Crystal; Space group; Theory; Remark; Result
ScTa2Ga4; I4/mmm, tetragonal; DFT-r2SCAN; -; "cell volume 239.7 Å³; number of formula units Z 2; volume per atom 17.12 Å³"
VW4; Fmmm, orthorhombic; PET-OMAD-S (machine-learned potential); -; "unit cell volume 304.1 Å³; number of formula units Z 4"
Sr4Al2Ge2AsP; Pm; DFT-r2SCAN; -; "unit cell volume 293.0 Å³; number of atoms in the cell 10"
BiInF8; P6222, hexagonal; r2SCAN+rVV10; -; "unit cell volume (Z = 3) 498.3 Å³; volume per atom 16.61 Å³"
NiCu8Ga6; R-3, rhombohedral; DFT-PBEsol; -; "conventional cell volume (hexagonal axes) 606.7 Å³; number of atoms in the cell 45"
Ca4Si2SeS7; Pm, monoclinic; DFT-r2SCAN; -; "unit-cell volume 325.4 Å³; number of atoms in the cell 14"
SrYPd2P2; P-3m1, trigonal; DFT-r2SCAN; -; "unit cell volume 122.2 Å³; number of atoms in the cell 6"
AgZnAsO4; I-4, tetragonal; DFT-PBEsol; -; conventional cell volume (14 atoms) 204.4 Å³
Ac3Pt4Si2; C2/m, monoclinic; DFT-r2SCAN; -; conventional cell volume (18 atoms) 433.6 Å³
ScNiC2; Amm2, orthorhombic; DFT-r2SCAN; -; "cell volume V (8 atoms) 84.56 Å³; volume per atom 10.57 Å³"
FeCo2NiB4; Pm; DFT-PBE; -; "unit cell volume (8 atoms) 62.64 Å³; volume per atom 7.830 Å³"
NiCuSi; P63/mmc, hexagonal; DFT-r2SCAN; -; volume of the unit cell (6 atoms) 67.14 Å³
Lu4N2O3; C2/m, monoclinic; PET-OMat-S+D3(BJ) (machine-learned potential); -; "conventional cell volume 257.3 Å³; number of formula units Z 2"
PbSnSb2Te2; P3m1; r2SCAN+rVV10; -; conventional cell volume (Z = 1) 196.1 Å³
WP; F-43m; DFT-PBEsol; -; unit-cell volume (8 atoms) 154.9 Å³
Fe5As4; I4/m, tetragonal; DFT-r2SCAN; -; "unit-cell volume (18 atoms) 263.7 Å³; volume per atom 14.65 Å³"
ordered ZnSe0.125Te0.875; R3m, rhombohedral; DFT-PBEsol; -; "cell volume V (hexagonal axes, 48 atoms) 1308 Å³; volume per atom 27.25 Å³"
Hf2NS; P4/mmm, tetragonal; DFT-PBE; -; "unit cell volume 58.17 Å³; number of formula units Z 1"
ScCrO4; Cmmm, orthorhombic; r2SCAN+U; -; cell volume V (12 atoms) 127.7 Å³
BiPO4 (bismuth phosphate); Cmcm, orthorhombic; PET-OMAD-S (machine-learned potential); -; "unit-cell volume 320.3 Å³; number of atoms in the cell 24"
KTcF4; P21/c, monoclinic; r2SCAN+rVV10; -; unit cell volume (Z = 2) 192.7 Å³
AuCu3; I4/mmm, tetragonal; DFT-PBEsol; -; unit cell volume (8 atoms) 102.3 Å³
Sn2Si4C5Ge; Cm; PET-OMat-S (machine-learned potential); -; cell volume V (Z = 2) 330.1 Å³
HgSO4 (mercuric sulfate); C2, monoclinic; r2SCANh; -; "unit cell volume 362.2 Å³; number of atoms in the cell 24; volume per atom 15.09 Å³"
In2Si2O7 (indium disilicate); C2/m, monoclinic; SevenNet-l3i5 (machine-learned potential); -; cell volume (Z = 2) 273.1 Å³
In4SnPb3; I-42m, tetragonal; MACE-MPA-0 (machine-learned potential); -; "volume of the conventional unit cell 481.5 Å³; number of formula units Z 2"
MgCdZnSnS4; I-4; DFT-r2SCAN; -; "unit cell volume 396.7 Å³; number of atoms in the cell 16"
SrAg2ZrSn2; R3m, rhombohedral; MACE-MPA-0 (machine-learned potential); -; "unit cell volume (hexagonal axes) 467.6 Å³; number of atoms in the cell 18; volume per atom 25.98 Å³"
Y3CuAg2Al3; P-62m; DFT-r2SCAN; -; volume of the conventional unit cell (9 atoms) 184.6 Å³
Ta3VW4; P4/mmm, tetragonal; DFT-r2SCAN; -; unit cell volume (Z = 1) 129.8 Å³
Dy4GaSbS9; Aea2, orthorhombic; DFT-PBEsol; -; "conventional cell volume (120 atoms) 2525 Å³; volume per atom 21.04 Å³"
CsCo2Se2; I4/mmm; MS-PBEl; doubtful: it relaxed to a cell whose proportions differ from the given one's by over 8%; volume of the conventional unit cell (10 atoms) 241.2 Å³